{"compound": "plumbous oxide", "space_group": "F-43m, No. 216", "method": "RPA@r²SCAN", "energy relative to the P4/nmm phase [meV per atom]": 301.6}